Simulation summary

## Ag3TaTe2Se2 (No. 35), hole carriers
r2SCAN + spin-orbit coupling results
thermopower S with 1e+18 carriers/cm³ at room temperature: 411 uV/K
thermopower S with 1e+19 carriers/cm³ at room temperature: 220 uV/K
thermopower S with 1e+20 carriers/cm³ at room temperature: 83 uV/K
thermopower S with 1e+21 carriers/cm³ at room temperature: 49 uV/K

## CdGaIO6 (No. 163)
r²SCAN results
E above hull: 0.0 meV per atom
crystal binding energy relative to isolated atoms: 3.55 eV/atom
density: 6.17 g cm⁻³
SOC-corrected formation energy: -1.067 eV/atom

## Sr3CoN3 (No. 176)
r²SCAN results
remark: without LO-TO splitting
highest-frequency Γ mode without LO–TO splitting: 622 1/cm

## Al2CrS4 (No. 82)
r²SCAN results
θ_CW: -6.2 K